[PBEsol] TiCo5S6 (P-31m, no. 162) (remark: doubtful: the cell and its end members may not have kept one structure): mixing energy relative to TiS and CoS in the P63/mmc structure = 29.79 meV/atom